First-principles data

Y2Au2Zn3 [C2/m] was studied in r2SCAN, where its lightness (L*) equals 81, its a* coordinate in CIELAB color space equals 3, its CIELAB b* (+ yellow, − blue) equals 7 and its chroma C* equals 7. Within r2SCAN, La3MnPt8 [R3m] is found to have an E_form of -1.01 eV/atom. Within r2SCAN+U, a (011) slab of Rb2NaCoF6 [Immm] (a half-occupied layer of Na termination above Rb, from the bulk band edges) is found to have a surface IP of 5.93 eV. Within r2SCAN+rVV10, Au5Bi6 [C2/m] is found to have a small-sphere absorption in water over the 400–700 nm range of 10 μm²/μm³ and a small-sphere absorption in water over the 700–1350 nm range of 2.6 μm²/μm³. HfRh2Al5 [I4/mmm] was studied in r2SCAN, where its imaginary dielectric function ε2 (interband only) at 3 eV equals 15 and its imaginary dielectric function ε2 (interband only) at 5 eV equals 11. Within r2SCAN+U, Ag3Ni2RhO6 [C2/m] is found to have a net magnetization of 0.16 T and a Fermi-level spin polarization of 100 %. Na3MoO3F3 [R3] was studied in r2SCAN, where its distance between the nearest molybdenum and oxygen atoms equals 1.75 Å, its distance between the nearest molybdenum and fluorine atoms equals 2.12 Å and its distance between the nearest sodium and fluorine atoms equals 2.25 Å. LaRuCuB2 [I-4m2] was studied in vdW-DF, where its atomic volume equals 15.3 Å³ per atom. Ba2ScInS5 [Cmc21] was studied in r2SCAN+rVV10 and r2SCAN, where its Fröhlich polaron constant α of conduction electrons equals 1.82, its polaron binding energy for electrons equals 61 meV, its electron polaron mass equals 0.86 m_e, its Fröhlich coupling constant α for holes equals 2.70 and its stabilisation energy of the hole polaron equals 93 meV. N-type carriers in SiAsTe3 [R-3] was studied in HSE06+SOC, where its thermopower at 600 K for a doping level of 1e+18 cm⁻³ equals -491 μV/K, its thermopower at 600 K for a doping level of 1e+19 cm⁻³ equals -311 μV/K, its thermopower at 600 K for a doping level of 1e+20 cm⁻³ equals -175 μV/K and its thermopower at 600 K for a doping level of 1e+21 cm⁻³ equals -67 μV/K. Within r2SCAN, MgHf2Ti3N6 [C2/m] is found to have an avg. Bader charge (Mg) of 1.72 e, an avg. Bader charge (Hf) of 2.17 e, an avg. Bader charge (Ti) of 1.84 e and an avg. Bader charge (N) of -1.93 e. Within r2SCAN, Mg3Hf2 [R-3m] is found to have a lightness (L*) of 89, an a* coordinate in CIELAB color space of -5, a CIELAB b* (+ yellow, − blue) of 5 and a chroma C* of 7. Within HSE06+SOC, holes in Rb2LiVO4 [Cmc21] (remark: The holes are so heavy that they may hop rather than move in bands, which the calculation assumes) is found to have a thermopower at 300 K for a doping level of 1e+18 cm⁻³ of 736 μV/K, a thermopower at 300 K for a doping level of 1e+19 cm⁻³ of 538 μV/K, a thermopower at 300 K for a doping level of 1e+20 cm⁻³ of 342 μV/K and a thermopower at 300 K for a doping level of 1e+21 cm⁻³ of 156 μV/K. Within r2SCAN+rVV10, non-crystalline (Ta2O5)0.476(Bi2O3)0.429(GeO2)0.095 (remark: a learned potential made the glass) is found to have a ρ of 7.97 g/cm³. Within r2SCAN, Mg3Au5 [P4/mmm] is found to have an intensity reflection coefficient at 450 nm of 65 %, an intensity reflection coefficient at 550 nm of 80 %, an intensity reflection coefficient at 633 nm of 84 % and an intensity reflection coefficient at 650 nm of 84 %. Ac4SbAs2N [I-42d] was studied in r2SCAN, where its G-modulus equals 28 GPa and its Young's modulus of elasticity equals 72 GPa. TlCaCrF6 [Imma] was studied in r2SCAN+U, where its EFG Vzz (Cr) equals 5.16 ×10²¹ V/m², its chromium electric field gradient (EFG) asymmetry parameter equals 0.01, its magnitude of CQ(Cr) equals 18.7 MHz and its highest Cr NQR frequency equals 9.36 MHz. MgGe4O9 [C2] was studied in HSE06 (remark: without LO-TO splitting), where its highest-frequency Γ mode without LO–TO splitting equals 922 1/cm. Within r2SCAN, Ca2YBiO6 [R3] is found to have an O 2p electron count per atom (filled states) of 5.1 and a mean energy of the filled oxygen 2p states measured from the valence band edge of -1.21 eV. Ni9GaGe2 [P4/mmm] was studied in r2SCAN, where its magnetization M equals 0.12 μB per atom. Within r2SCAN, SrPd6Sn4 [P-6m2] is found to have a Pd 4d electron count per atom (filled states) of 9.4, an occupied Pd 4d band center relative to the Fermi level of -3.28 eV, a Sn 5s electron count per atom (filled states) of 1.4, an occupied Sn 5s band center relative to the Fermi level of -7.84 eV, a Sn 5p electron count per atom (filled states) of 2.7 and an occupied Sn 5p band center relative to the Fermi level of -3.44 eV. KCrF4 [Cmcm] was studied in r2SCAN+U, where its E_form equals -3.11 eV/atom. Li2HfPd2 [I4/mmm] was studied in r2SCAN, where its atomic volume equals 16.2 Å³ per atom. Within r2SCAN+rVV10, amorphous Al78Hf12Sr10 oxide (remark: a learned potential made the glass) is found to have an electronic dielectric constant of 2.96 and a static relative permittivity of 9.45.